{"compound": "CdNa2STe", "space_group": "P3m1, no. 156", "method": "r2SCAN+rVV10", "isochoric specific heat capacity (298 K) [J/g·K]": 0.374}
{"compound": "Ba2LaAlTe5", "space_group": "Cmc21", "method": "r2SCAN+rVV10", "isochoric specific heat capacity (298 K) [J/g·K]": 0.202}
{"compound": "CF3LiO3S", "space_group": "P21/c, no. 14", "method": "r2SCAN+rVV10", "isochoric specific heat capacity (298 K) [J/g·K]": 0.909}
{"compound": "AgGaSeTe", "space_group": "Cc, no. 9", "method": "r2SCAN+rVV10", "isochoric specific heat capacity (298 K) [J/g·K]": 0.249}
{"compound": "NbS2F2", "space_group": "P-1", "method": "r2SCAN+rVV10", "isochoric specific heat capacity (298 K) [J/g·K]": 0.530}
{"compound": "Br2Cl2CuRb2", "space_group": "Cmce, no. 64", "method": "r2SCAN+rVV10", "isochoric specific heat capacity (298 K) [J/g·K]": 0.363}
{"compound": "GeLi2O4Rb2", "space_group": "P-1, no. 2", "method": "r2SCAN", "isochoric specific heat capacity (298 K) [J/g·K]": 0.547}
{"compound": "SrCd2Sb2", "space_group": "P-3m1", "method": "r2SCAN+rVV10", "isochoric specific heat capacity (298 K) [J/g·K]": 0.220}
{"compound": "Ca4SSe3", "space_group": "P4/mmm, no. 123", "method": "r2SCAN+rVV10", "isochoric specific heat capacity (298 K) [J/g·K]": 0.439}
{"compound": "antifluorite Be2C", "method": "r2SCAN", "isochoric specific heat capacity (298 K) [J/g·K]": 1.25}
{"compound": "CuGd3S7Si", "space_group": "P63, no. 173", "method": "r2SCAN", "isochoric specific heat capacity (298 K) [J/g·K]": 0.340}
{"compound": "Mg2MnHfO6 (magnesium manganese hafnium oxide)", "space_group": "R3, no. 146", "method": "r2SCAN+U", "isochoric specific heat capacity (298 K) [J/g·K]": 0.487}